Mg₂SrBaF₈ (I4̄, tetragonal) was studied in r²SCAN, where its hole effective mass in the ab plane equals 9.4 m₀ and its hole eff. mass (c direction) equals 16 m₀.
Rb2CuCl5 (I4mm) was studied in r2SCAN+rVV10, where its conduction-band effective mass parallel to the ab plane equals 5.2 m₀.
Within r²SCAN, Zr2IrZn16 (R3m) is found to have a nearest-neighbour Zn–Zn distance of 2.47 angstrom, a NN Ir–Zn separation of 2.63 angstrom, a NN Zr–Ir separation of 2.82 angstrom and a NN Zr–Zn separation of 3.00 angstrom.
Within r2SCAN+rVV10, La₄P₃ (I4̄3d, cubic) is found to have an abs. cross section per particle volume (small sphere in water, 400–700 nm) of 16 μm²/μm³ and an abs. cross section per particle volume (small sphere in water, 700–1350 nm) of 9.3 μm²/μm³.
Cu₃Tl₂Br₈ (C2/m, monoclinic) was studied in r2SCAN+U+rVV10, where its Fermi-level DOS projected onto Tl 6s orbitals (per eV per Tl atom) equals 0.57, its Fermi-level DOS projected onto Tl 6p orbitals (per eV per Tl atom) equals 0.018, its Fermi-level DOS projected onto Cu 3d orbitals (per eV per Cu atom) equals 0.18 and its Fermi-level DOS projected onto Br 4p orbitals (per eV per Br atom) equals 0.31.
SnAl₂Ga₃La₃O₁₄ (P321, trigonal) (temperature: 300 K) was studied in r²SCAN, where its cubic anharmonicity of the forces at classical thermal amplitudes as a percentage of the harmonic term equals 15, its four-phonon share of heat-carrying phonon scattering in per cent equals 24 and its percentage of lattice thermal conductivity from wave-like tunnelling equals 46.
the IrVGe (311) surface (F4̄3m, cubic) (top layer V, then Ge, from the bulk band edges) was studied in r²SCAN, where its E_vac − E_CBM equals 4.16 eV.
Within r2SCAN+rVV10, the SrSnO₃(001)/BiFeO₃(112̄0) interface is found to have an ideal work of separation (W_sep) of 2.91 J m⁻², a minimum distance across the interface d_min of 1.90 angstrom and an interface dipole of -0.555 eV.
Within r2SCAN+U, Magnéli phase Ti6O11 (P-1) is found to have a maximum on-site magnetic moment of 0.58 μ_B, a μ_0M_s of 0.00 T and a ferromagnetic stabilization energy relative to the lowest competing magnetic order of -3 meV per magnetic atom.
FeFrF₆ (R3̄, rhombohedral) (lattice fixed to that of FrOsF₆) was studied in r2SCAN+rVV10, where its calculated E_gap equals 2.46 eV.
Zn₂Rh₂Sr (I4/mmm, tetragonal) was studied in r²SCAN, where its rigidity modulus equals 26.4 GPa, its modulus of elasticity equals 72.1 GPa, its Poisson's ratio equals 0.37, its crystal density equals 7.46 g/cm3, its modulus of hydrostatic compression equals 87.9 GPa and its universal anisotropy equals 0.52.
Within r²SCAN, Sc5Ni2As (I4/mcm) is found to have a ρ × λ (worst axis) of 47.4 ×10⁻¹⁶ Ω m².
Hole transport in antiperovskite AlSm₃C was studied in r2SCAN with spin–orbit coupling (remark: The undoped crystal's own electrons and holes change the coefficient by 10 μV/K or more up to 10²⁰ per cm³ at 300 K, up to 10²¹ at 600 K and up to 10²¹ at 900 K, and the second set's often at heavier doping and lower temperature too. Those values hang on the overlap, and on giving electrons and holes the same relaxation time. r2SCAN can close a real gap), where its thermoelectric power at 300 K and a carrier density of 1e+18 cm⁻³ equals 11 μV K⁻¹, its thermoelectric power at 300 K and a carrier density of 1e+19 cm⁻³ equals 13 μV K⁻¹, its thermoelectric power at 300 K and a carrier density of 1e+20 cm⁻³ equals 26 μV K⁻¹ and its thermoelectric power at 300 K and a carrier density of 1e+21 cm⁻³ equals 57 μV K⁻¹.
Within r²SCAN, YLa₅N₄ (C2/m, monoclinic) is found to have a formation energy from the elements of -1.26 eV per atom.
Si on Sb's site in K2AgSb3O9 (Pn-3) was studied in r2SCAN with HSE06 band edges (remark: further charges may be stable), where its unpaired-spin count for q = 0 equals 1 and its unpaired-spin count for q = -1 equals 0.00.
Within GGA-PBEsol, NbTaMoC₃ (P4mm, tetragonal) is found to have an average volume per atom of 10.7 Å³ per atom.
CoNi2Zn (Fm-3m) was studied in r²SCAN, where its crystal density equals 8.86 g/cm3, its energy above the lowest-energy combination of other phases equals 88 meV per atom, its cohesive energy per atom equals 3.93 eV per atom and its electronic DOS g(EF) equals 0.68 per eV per atom.
Within r²SCAN, InAu (Pnma, orthorhombic) is found to have an average volume per atom of 21.3 Å³ per atom.
Ga₂Cu₂CaSr (P3̄m1, trigonal) was studied in r²SCAN, where its average QTAIM atomic volume of Sr equals 20.4 Å3, its average QTAIM atomic volume of Ca equals 13.7 Å3, its average QTAIM atomic volume of Cu equals 23.1 Å3 and its average QTAIM atomic volume of Ga equals 25.9 Å3.
Bi₂Y₅Sb₂ (Cmce, orthorhombic) was studied in r2SCAN+rVV10, where its average QTAIM atomic volume of Y equals 18.3 Å3, its average QTAIM atomic volume of Bi equals 45.1 Å3 and its average QTAIM atomic volume of Sb equals 38.7 Å3.
Within r²SCAN, RuLaGe (P4/nmm, tetragonal) is found to have a rigidity modulus of 37 GPa and a modulus of elasticity of 95 GPa.
ZnTlI₃ (C2/m, monoclinic) was studied in AK13, where its average electronic part of the relative permittivity equals 4.012, its absorption edge at α = 10 μm⁻¹ equals 4.127 eV, its spectral reflectance at 589 nm equals 12.54 %, its refractive index at 589 nm equals 2.096, its extinction coefficient at 589 nm equals 0.000 and its refractive index at 193 nm equals 1.398.
Ni3Pt2Cu2 (C2/m) was studied in r²SCAN, where its DOS at EF equals 0.93 per eV per atom.
Within r²SCAN, MoCo2B4 (Immm) is found to have a magnitude of CQ(Co) of 19.1 MHz and a highest-frequency Co NQR line of 4.02 MHz.
Holes in InAl3P4 (P-43m) was studied in r2SCAN with spin–orbit coupling, where its thermoelectric power at 900 K and a carrier density of 1e+18 cm⁻³ equals 745 μV K⁻¹, its thermoelectric power at 900 K and a carrier density of 1e+19 cm⁻³ equals 547 μV K⁻¹, its thermoelectric power at 900 K and a carrier density of 1e+20 cm⁻³ equals 350 μV K⁻¹ and its thermoelectric power at 900 K and a carrier density of 1e+21 cm⁻³ equals 164 μV K⁻¹.
Within r²SCAN, ZnHgS₂ (Pmn2₁, orthorhombic) (remark: without LO-TO splitting) is found to have a highest Γ-point phonon frequency of 319 1/cm.
Within r2SCAN+rVV10, ZrPb₃O₅ (P2₁/c, monoclinic) is found to have an average volume per atom of 17.7 Å³ per atom.
V₂InCl₆ (P3̄1m, trigonal) was studied in r2SCAN+U+rVV10, where its abs. cross section per particle volume (small sphere in water, 400–700 nm) equals 0.29 μm²/μm³ and its abs. cross section per particle volume (small sphere in water, 700–1350 nm) equals 8.8 μm²/μm³.
TiPd4Cu5 (P-1) was studied in r²SCAN, where its electric field gradient Vzz at Ti equals 2.21 ×10²¹ V/m², its asymmetry parameter of the electric field gradient at Ti equals 0.23, its magnitude of CQ(Ti) equals 13.2 MHz and its highest-frequency Ti NQR line equals 2.82 MHz.
CrMg₂Y₃S₈ (R3̄m, rhombohedral) was studied in r²SCAN, where its magnetic moment per atom equals 0.00 μ_B/atom.
Within r²SCAN, Pd₁₅HfMg₄ (P4/mmm, tetragonal) is found to have an average volume per atom of 15.3 Å³ per atom.
InAuPdHf (F4̄3m, cubic) was studied in r²SCAN, where its single-crystal elastic constant C11 equals 160 GPa, its single-crystal elastic constant C12 equals 150 GPa and its single-crystal elastic constant C44 equals 68.8 GPa.